InGaZnO4 in R3m by r²SCAN+D3(BJ) -> calculated lowest direct band-gap energy E$_{dir}$ 1.798 eV; vs observed: InGaZnO4 (R-3m): band gap = 3.5 eV (single crystal)
Sc4Ti2Ga3N3 in C2/c by r²SCAN -> density of states at the Fermi level 0.47 per eV per atom
Nb3CoAl3Si2 in P-62m by r²SCAN -> volume per atom 14.6 A^3/atom
Li$_4$Ta$_3$NbO$_{12}$ (lithium tantalum niobium oxide) in R3, Eu on the Li site (Eu$_{\mathrm{Li}}$), Wyckoff position 3a (0, 0, 0) by r²SCAN with HSE06 band edges (remark: further charges may be stable) -> unpaired electron number in the q = +3 state 5, unpaired electron number in the q = +2 state 6, unpaired electron number in the q = +1 state 7
PbMg$_2$Cl$_6$ (lead magnesium chloride) in P$\bar{3}$1m by r²SCAN -> bulk elastic modulus 39 GPa
CsTmZnSe$_3$ (cesium thulium zinc selenide) in Cmcm, Al on the Zn site (Al$_{\mathrm{Zn}}$), defect formation energy minimized over growth conditions by r²SCAN+rVV10 with HSE06 band edges (remark: further charges may be stable) -> ΔE$_f$(q = +1) with the Fermi energy at the VBM -1.48 eV, ΔE$_f$(q = -1) with the Fermi energy at the VBM 4.13 eV
CaGeBr$_4$ in C2/m, with the lattice vectors of CaGeCl$_4$ by rVV10 -> softest optical mode frequency at q = 0 (negative if unstable) 37.45 cm^-1
TiV$_2$N (titanium vanadium nitride) in P4/nmm by r²SCAN -> Ti-3d N(E$_F$) per eV per Ti atom 0.57, V-3d N(E$_F$) per eV per V atom 0.79, N-2p N(E$_F$) per eV per N atom 0.067
AuScTe$_2$ (gold scandium telluride) in P$\bar{4}$2$_1$m by r²SCAN shifted to the HSE06 gap+SOC -> RI (long-wavelength limit) 3.90, high-frequency dielectric constant ε$_∞$ 15.2, index of refraction n for 589 nm light 4.80, Δn(λ → ∞) 0.336, birefringence at 589 nm 0.753, photon energy hν at the 1 per micron onset of direct absorption 0.70 eV
Ni9SiSb2 in P4/mmm by SG4 -> density of states within about 0.4 eV of the Fermi energy 0.700 states/eV per atom
P63/mmc Ti(0001) on Fm-3m K2Te(111) by r²SCAN+rVV10 -> smallest cross-interface atomic separation 3.01 Å, dipole potential step across the interface 3.79 eV
BaPbWO$_6$ (barium lead tungsten oxide) in P312 by PBEsol -> calculated lowest direct band-gap energy E$_{dir}$ 1.427 eV